We ran r2SCAN on CsSe2TeTl (C2/m, no. 12) and found that its unit-cell volume is 743.8 Å³ and its number of formula units Z is 4.
We ran r2SCAN+rVV10 on HfTi2O6 (C2/m) and found that its unit cell volume (18 atoms) is 204.8 Å³.
We ran MS-B86bl on Hf3TiNi2Si4 (Amm2) and found that its unit cell volume is 301.9 Å³ and its number of formula units Z is 2.
We ran r2SCAN on Zn2N (R-3m) and found that its unit cell volume (hexagonal axes) is 343.2 Å³ and its number of formula units Z is 9.
When CuFeSb2Te2 (Pmc21, no. 26) is calculated with PET-OMat-S (machine-learned potential) (remark: not the ground state), the volume of the conventional unit cell (12 atoms) is 354.8 Å³.
We ran r2SCAN on Au4Si (I-42m, no. 121) and found that its unit cell volume is 180.4 Å³ and its number of formula units Z is 2.
When Na3OsS4 (I4/mmm, no. 139) is calculated with PBEsol, the unit cell volume (16 atoms) is 315.9 Å³ and the volume per atom is 19.74 Å³.
When Ag2K2SeTe (P-6m2, no. 187) is calculated with N12, the unit cell volume is 178.4 Å³, the number of formula units Z is 1 and the volume per atom is 29.73 Å³.
We ran r2SCAN+rVV10 on AlTeY2 (Cmcm, no. 63) and found that its unit-cell volume (16 atoms) is 432.2 Å³.
When Al3Ir2RuSc3 (P-62m, no. 189) is calculated with PET-OMAD-S (machine-learned potential), the volume of the conventional unit cell (Z = 1) is 146.6 Å³.
When RuSi (R-3m) is calculated with r2SCAN, the volume of the conventional unit cell (hexagonal axes, 6 atoms) is 74.40 Å³.
We ran r2SCAN+rVV10 on GaSe (C2/c) and found that its unit cell volume (64 atoms) is 1624 Å³.